Simulation summary

amorphous Al75P25 oxide; r²SCAN+rVV10 (remark: a learned potential made the glass; this method failed its lab check; its conductivities tend to be low); harmonic Allen-Feldman heat conductivity at 300 K 1.11 W m-1 K-1; thermal diffusivity κ/(ρc) at 300 K 0.502 mm²/s
amorphous Al2O3-SiO2-B2O3 (molar ratio 43.7:41.3:15.1); r²SCAN+rVV10 (remark: a learned potential made the glass; this method failed its lab check; its conductivities tend to be low); harmonic Allen-Feldman heat conductivity at 300 K 1.01 W m-1 K-1; thermal diffusivity κ/(ρc) at 300 K 0.483 mm²/s
amorphous Ga20Si16Ge14S50; r²SCAN+rVV10 (remark: a learned potential made the glass; this method failed its lab check; its conductivities tend to be low); harmonic Allen-Feldman heat conductivity at 300 K 0.271 W m-1 K-1; thermal diffusivity κ/(ρc) at 300 K 0.177 mm²/s
amorphous Sb38S24Te24Se14; r²SCAN+rVV10 (remark: a learned potential made the glass; this method failed its lab check; its conductivities tend to be low); harmonic Allen-Feldman heat conductivity at 300 K 0.173 W m-1 K-1; thermal diffusivity κ/(ρc) at 300 K 0.136 mm²/s
amorphous Si86P14 oxide; r²SCAN+rVV10 (remark: a learned potential made the glass; the cells have voids; this method failed its lab check; its conductivities tend to be low); harmonic Allen-Feldman heat conductivity at 300 K 0.852 W m-1 K-1; thermal diffusivity κ/(ρc) at 300 K 0.528 mm²/s
amorphous Ta2O5-TiO2 (molar ratio 66.7:33.3); r²SCAN+rVV10 (remark: a learned potential made the glass; this method failed its lab check; its conductivities tend to be low); harmonic Allen-Feldman heat conductivity at 300 K 0.687 W m-1 K-1; thermal diffusivity κ/(ρc) at 300 K 0.311 mm²/s
amorphous Al2O3-Bi2O3 (molar ratio 57:43); r²SCAN+rVV10 (remark: a learned potential made the glass; this method failed its lab check; its conductivities tend to be low); harmonic Allen-Feldman heat conductivity at 300 K 0.676 W m-1 K-1; thermal diffusivity κ/(ρc) at 300 K 0.312 mm²/s
amorphous As45Se38S17; r²SCAN+rVV10 (remark: a learned potential made the glass; this method failed its lab check; its conductivities tend to be low); harmonic Allen-Feldman heat conductivity at 300 K 0.154 W m-1 K-1; thermal diffusivity κ/(ρc) at 300 K 0.111 mm²/s